Calculated properties

tetragonal TiHfCAs [P4/mmm] was studied in GGA-PBEsol, where its calculated density equals 8.677 g/cc, its mean nearest-neighbor separation equals 2.384 Å, its length of lattice vector a equals 3.546 Å, its lattice constant c equals 4.769 Å and its ⟨d⟩ from the As site to its 6 NNs equals 2.466 Å.